We ran r²SCAN+U on As4 Cu3 H1 Na5 O16 (space group P-1, no. 2) and found that its incompressibility is 69 GPa.

We ran HSE06 + spin-orbit coupling on Ba2 Bi1 In1 Se5 (space group Cmc21, no. 36) and found that its S (undoped, 900 K) is -188 uV/K.

When Ag2 O3 (space group Fdd2, no. 43) (+3% uniaxial strain along [001]) is calculated with r²SCAN, the softest optical mode frequency at q = 0 (negative if unstable) is 108.5 cm-1.

When Cs1 Li1 Na1 Sb1 (space group R3m, no. 160) is calculated with PBEsol (remark: doubtful: the gap is so narrow that the bands may be inverted), the directionally averaged hole effective mass (harmonic mean) is 0.515 m_e.

We ran r²SCAN on MgAu4Al2 (space group P63/mmc) and found that its plasma frequency is 6.42 eV, its √⟨v_F²⟩ is 11.5 ×10⁵ m/s, its product of resistivity and mean free path is 14.5 ×10⁻¹⁶ Ω m², its smallest principal plasma frequency is 5.68 eV, its Drude plasma energy (maximum over directions) is 6.76 eV and its ρ0λ along the best axis is 13.2 ×10⁻¹⁶ Ω m².

When C8H16Au2N8Zn (space group C2/m, no. 12) is calculated with r²SCAN + spin-orbit coupling, the largest principal value of the undoped σ/τ tensor at 900 K is 0.00032 ×10¹⁸ per Ω m s, the undoped conductivity-to-relaxation-time ratio in the second most conductive principal direction at 900 K is 4.1e-06 ×10¹⁸ per Ω m s and the relaxation-time-normalized conductivity at 900 K (undoped, third-highest principal value) is 2.4e-06 ×10¹⁸ per Ω m s.

We ran r²SCAN on ordered Cs0.5K0.5ClO4 (space group R-3m, no. 166) and found that its constant-volume specific heat (Cv, 298 K) is 0.551 J/g·K.

We ran r²SCAN+rVV10 on amorphous Ge23In5Te72 (remark: a learned potential made the glass) and found that its mean Born effective charge of germanium is 2.10 e, its mean Born effective charge of indium is 2.99 e and its mean Born effective charge of tellurium is -0.86 e.

When Au6 Mg5 Sc1 (space group Immm, no. 71) is calculated with r²SCAN, the average Bader volume per Sc atom is 10.4 Å^3, the average Bader volume per Mg atom is 5.8 Å^3 and the average Bader volume per Au atom is 29.2 Å^3.

We ran r²SCAN+rVV10 on C14H10Cl4 (space group P21) and found that its per-atom electron population of the occupied C(2p) states is 3.1, its per-atom electron population of the occupied H(1s) states is 0.7, its DOS-weighted average of E − E_VBM over occupied H 1s states is -5.55 eV, its per-atom electron population of the occupied Cl(3p) states is 5.1 and its DOS-weighted average of E − E_VBM over occupied Cl 3p states is -2.89 eV.

We ran r²SCAN+rVV10 on Fr2TlYBr6 (space group Fm-3m) and found that its principal EFG component Vzz at the Fr site is 0.00 ×10²¹ V/m², its principal EFG component Vzz at the Tl site is 0.00 ×10²¹ V/m², its principal EFG component Vzz at the Y site is 0.00 ×10²¹ V/m², its principal EFG component Vzz at the Br site is 8.86 ×10²¹ V/m², its bromine electric field gradient (EFG) asymmetry parameter is 0.00 and its abs(CQ) for Br is 66.1 MHz.

When CsKV2Cl8 (space group R-3) is calculated with HSE06, the maximum absolute local magnetic moment on V (atomic-sphere integration) is 1.66 Bohr magnetons.

We ran r²SCAN on Gd4B4O11F2 (space group C2/c) (at 300 K) and found that its cubic anharmonic force as a percentage of the harmonic force at classical thermal displacements is 12, its 100 × τ_4ph⁻¹/τ_total⁻¹ for heat-carrying modes is 10 and its wave-like tunneling share of κL in percent is 28.

We ran r²SCAN+rVV10 on Ir1 La6 Te2 (space group P-62m, no. 189) and found that its total ms (with SOC) is 0.06 μB per formula unit.

When an As(Ge) center in rutile GeO2 (space group P42/mnm, no. 136) is calculated with HSE06, the net spin moment at charge +1 is 0 Bohr magnetons and the net spin moment at charge -1 is 0 Bohr magnetons.

When a H(i) center in F7 Sr1 Ta1 (space group P21/m, no. 11) (in the growth that favours it most) is calculated with r²SCAN with HSE06 band edges, the defect formation enthalpy with the Fermi energy at midgap is 0.35 eV.